Computed values

DFT-r2SCAN predicts that CaPdPtAl2 (P4/nmm) has a formation energy per atom of -0.99 eV atom⁻¹.